Calculations on rhombohedral Ba2LuBiO6 (R-3) with DFT (r2SCAN) yield a self-trapped hole level depth of 0.91 eV and a self-trapping energy of the hole polaron of 0.229 eV.